Q: What does r2SCAN meta-GGA give for ZnRh₆V₅ (No. 71)?
A: The first-neighbor distance r(V–Rh) is 2.51 Å, the first-neighbor distance r(Rh–Zn) is 2.55 Å and the smallest vanadium–vanadium separation d_min is 2.64 Å.

Q: What does r2SCAN meta-GGA give for AlPt₄Ca₂Ge₃ (No. 115)?
A: The first-neighbor distance r(Pt–Ge) is 2.45 Å, the first-neighbor distance r(Pt–Al) is 2.53 Å and the first-neighbor distance r(Ca–Ge) is 3.20 Å.

Task: estimate the r2SCAN+rVV10 result for Tl2PbHgBr4 (C2/m).
Answer: first-neighbor distance r(Pb–Br) 2.99 Å, first-neighbor distance r(Tl–Br) 3.19 Å and first-neighbor distance r(Tl–Hg) 3.37 Å

Q: What does r2SCAN+U give for WNbSrBaO₆ (No. 216)?
A: The first-neighbor distance r(Nb–O) is 1.99 Å, the first-neighbor distance r(W–O) is 2.09 Å, the first-neighbor distance r(Ba–O) is 2.88 Å and the first-neighbor distance r(Sr–O) is 2.88 Å.

Task: estimate the r2SCAN meta-GGA result for PtCa₅ (No. 12).
Answer: first-neighbor distance r(Ca–Pt) 2.90 Å and smallest calcium–calcium separation d_min 3.41 Å

Task: estimate the r2SCAN meta-GGA result for Gd₂VO₈As (No. 119).
Answer: first-neighbor distance r(As–O) 1.69 Å, first-neighbor distance r(V–O) 1.71 Å and first-neighbor distance r(Gd–O) 2.34 Å

Task: estimate the r2SCAN+rVV10 result for U₂Tl₃NaTe₆ (No. 12).
Answer: first-neighbor distance r(U–Te) 3.05 Å, first-neighbor distance r(Na–Te) 3.20 Å and first-neighbor distance r(Tl–Te) 3.37 Å

Task: estimate the r2SCAN+rVV10 result for SrH₂Cl₂ (No. 12).
Answer: smallest hydrogen–hydrogen separation d_min 0.74 Å and first-neighbor distance r(Sr–Cl) 2.91 Å

Task: estimate the r2SCAN meta-GGA result for Zr₈La (No. 139).
Answer: smallest zirconium–zirconium separation d_min 3.11 Å and first-neighbor distance r(La–Zr) 3.30 Å

Task: estimate the r2SCAN meta-GGA result for Zn₄P₆N₁₂Te (No. 217).
Answer: first-neighbor distance r(P–N) 1.63 Å, first-neighbor distance r(Zn–N) 2.02 Å and first-neighbor distance r(Zn–Te) 2.59 Å

Task: estimate the r2SCAN meta-GGA result for Sc6IrO12 (R-3).
Answer: first-neighbor distance r(Ir–O) 1.93 Å and first-neighbor distance r(Sc–O) 2.04 Å

Task: estimate the r2SCAN meta-GGA result for Na6Hf2O7 (P-1).
Answer: first-neighbor distance r(Hf–O) 2.00 Å and first-neighbor distance r(Na–O) 2.21 Å